| formula | space group | system | functional | result |
|---|---|---|---|---|
| AsSeBr | P2₁/m, #11 | - | PET-MAD-S 1.6+D3(BJ) (machine-learned potential) | softest optical mode frequency at q = 0 (negative if unstable) 48.39 cm⁻¹ |
| Al₂Ga₂InAs₅ | I4̄m2, #119 | - | DFT-HSE06 | softest optical mode frequency at q = 0 (negative if unstable) 55.05 cm⁻¹ |
| SrLiBi | P63/mmc | - | optB88-vdW | softest optical mode frequency at q = 0 (negative if unstable) 46.28 cm⁻¹ |
| PF₃ | Ama2, #40 | at 2 GPa | r²SCAN+D3(BJ) | softest optical mode frequency at q = 0 (negative if unstable) 60.17 cm⁻¹ |
| CrTa₃ | P4/mmm, #123 | +1% biaxial strain in the (100) plane | DFT-r2SCAN | softest optical mode frequency at q = 0 (negative if unstable) 89.70 cm⁻¹ |
| ScMgTlCl₆ | P312, #149 | - | DFT-r2SCAN | softest optical mode frequency at q = 0 (negative if unstable) 40.61 cm⁻¹; ⟨ε∞⟩ 3.032; directionally averaged long-wavelength refractive index 1.741; refractive index difference ne − no -0.005 |
| HfScN | P6̄m2, #187 | - | PET-OMat-S (machine-learned potential) | softest optical mode frequency at q = 0 (negative if unstable) 44.15 cm⁻¹ |
| AlB2-type ZrB₂ | - | +4.5% shear strain between [0001] and [1-100] | optPBE-vdW | softest optical mode frequency at q = 0 (negative if unstable) 405.6 cm⁻¹ |